We ran DFT-r2SCAN on La2Ni3Si2 (lanthanum nickel silicide) (C2/m) and found that its Fermi-level DOS projected onto La 5d orbitals (per eV per La atom) is 0.86, its Fermi-level DOS projected onto La 4f orbitals (per eV per La atom) is 0.086, its Fermi-level DOS projected onto Ni 3d orbitals (per eV per Ni atom) is 0.47 and its Fermi-level DOS projected onto Si 3p orbitals (per eV per Si atom) is 0.36. When CaY2In intermetallic (P4/mmm) is calculated with DFT-r2SCAN, the DOS at EF is 0.58 per eV per atom. We ran PET-OMAD-S+D3(BJ) (machine-learned potential) on Ag2CdSiS4 (Pmn2_1) (under biaxial strain of -0.8% in the (010) plane) and found that its lowest Γ-point phonon frequency excluding acoustic modes (imaginary reported as negative) is 29.76 cm⁻¹. We ran r2SCAN+SOC on Zr3Ir2RhIn3 (P-62m) and found that its DOS within ~0.2 eV of EF is 0.461 states/eV per atom. When Zr3S4Te2 (P-3m1) is calculated with rVV10, the elastic constant C33 is 41.57 GPa, the elastic constant C44 is 9.52 GPa and the ν_VRH is 0.257. When Hf2PtS6 (hafnium platinum sulfide) (P-3m1) is calculated with r2SCAN+D3(BJ), the mean atomic volume is 21 Å3/atom. When NiIr (Pmmn) is calculated with DFT-r2SCAN, the net spin moment is 0.0 μ_B/atom. When S_W in 2H-WS2 (P6_3/mmc) (in the growth regime where the defect forms most readily) is calculated with r2SCAN+rVV10 with HSE06 band edges, the formation energy in the +2 charge state with the Fermi level at the valence band maximum is 4.16 eV, the formation energy in the +1 charge state with the Fermi level at the valence band maximum is 3.83 eV, the formation energy in the 0 charge state with the Fermi level at the valence band maximum is 3.45 eV, the formation energy in the -1 charge state with the Fermi level at the valence band maximum is 4.33 eV and the formation energy in the -2 charge state with the Fermi level at the valence band maximum is 5.87 eV. When La2Co2S5 (lanthanum cobalt sulfide) (Pnma) is calculated with r2SCAN+rVV10, the largest local moment is 2.30 μB, the magnetisation μ0M is 0.00 T and the energy change from FM to the most stable non-FM ordering is -52 meV per magnetic atom. When NaScVF6 (sodium scandium vanadium fluoride) (P4_2nm) is calculated with DFT-HSE06, the calculated Eg^dir is 3.76 eV. When n-type conduction in aragonite-type SrCO3 is calculated with r2SCAN + spin-orbit coupling, the S at carrier concentration 1e+18 cm⁻³ and T = 300 K is -494 uV/K, the S at carrier concentration 1e+19 cm⁻³ and T = 300 K is -298 uV/K, the S at carrier concentration 1e+20 cm⁻³ and T = 300 K is -123 uV/K and the S at carrier concentration 1e+21 cm⁻³ and T = 300 K is -30 uV/K. When MnOsAl intermetallic (P4/nmm) (-1% strain applied along the [100] axis) is calculated with PET-OMat-S (machine-learned potential), the mean atomic volume is 13 Å3/atom. When Ti3GeO8 (Cmmm) is calculated with DFT-r2SCAN, the net spin moment is 0.0 μ_B/atom. When V5Se4 (C2/m) is calculated with DFT-r2SCAN, the V a-axis RMS displacement at 298 K is 0.082 Å, the √⟨u_b²⟩ of V at 298 K is 0.074 Å, the rms displacement of V along c at 298 K is 0.081 Å, the Se a-axis RMS displacement at 298 K is 0.080 Å, the √⟨u_b²⟩ of Se at 298 K is 0.078 Å and the rms displacement of Se along c at 298 K is 0.081 Å. We ran DFT-HSE06 on AlB2PAs2 (Imm2) (+2.4% strain applied along the [010] axis) and found that its mean atomic volume is 16 Å3/atom. We ran DFT-r2SCAN on PbTe (lead telluride) (P6_3/mmc) (+0.8% strain applied along the [11-20] axis) and found that its lowest Γ-point phonon frequency excluding acoustic modes (imaginary reported as negative) is -29.00 cm⁻¹.